DFT results

| formula | space group | system | method | share of the lattice thermal conductivity that is tunnelling between modes at 300 K by the Boltzmann equation in a learned potential, with one element's mass changed [%] | share of the heat-carrying phonons' scattering that is by four-phonon collisions at 300 K by the Boltzmann equation in a learned potential, with one element's mass changed [%] | free path beyond which half of the heat is carried at 300 K by the Boltzmann equation in a learned potential, with one element's mass changed [nm] | lattice thermal conductivity along a at 300 K by the Boltzmann equation in a learned potential, with one element's mass changed [W/(m K)] | lattice thermal conductivity along b at 300 K by the Boltzmann equation in a learned potential, with one element's mass changed [W/(m K)] | lattice thermal conductivity along c at 300 K by the Boltzmann equation in a learned potential, with one element's mass changed [W/(m K)] |
|---|---|---|---|---|---|---|---|---|---|
| Zn2ScSbO6 | R3 | temperature: 300, mass of: Zn, mass: 24.3 | Boltzmann equation in PET-MAD, on a structure that the potential relaxed and DFT didn't, with Zn's mass set to 24.3 | 9.05 | 14.3 | 28.5 | 5.82 | 5.82 | 5.68 |